1. Hf2Fe2Ca3SiO12 [#142]: r²SCAN+U electron density of states mass 15 m_e, effective density of conduction states at 300 K 1.5e+21 per cm³, distance to the next conduction band of its spin 0.00 eV, hole mass 29 m_e, hole density of states mass 14 m_e, effective density of valence states at 300 K 1.3e+21 per cm³
2. Fe6Y2Sr4O15 [#42]: r²SCAN+U electron density of states mass 1.2 m_e, effective density of conduction states at 300 K 3.5e+19 per cm³, distance to the next conduction band of its spin 0.42 eV, hole mass 31 m_e, hole density of states mass 20 m_e, effective density of valence states at 300 K 2.3e+21 per cm³
3. Na2LiScCl6 [R3]: r2SCAN electron density of states mass 19 m_e, effective density of conduction states at 300 K 2e+21 per cm³, distance to the next conduction band 0.00 eV, hole mass 4.4 m_e, hole density of states mass 5.9 m_e, effective density of valence states at 300 K 3.6e+20 per cm³
4. dicalcium manganate (Ca2MnO4) [#139]: r²SCAN+U electron density of states mass 1.5 m_e, effective density of conduction states at 300 K 4.8e+19 per cm³, distance to the next conduction band of its spin 0.99 eV, hole mass 1.7 m_e, hole density of states mass 2.9 m_e, effective density of valence states at 300 K 1.2e+20 per cm³